crystal, symmetry, functional, calculated minimum vertical gap between the valence and conduction bands [eV], calculated SOC-corrected band gap [eV], calculated SOC-corrected minimum direct gap [eV]
SrCdBiH, P4/nmm, HSE06, 1.02, 0.27, 0.37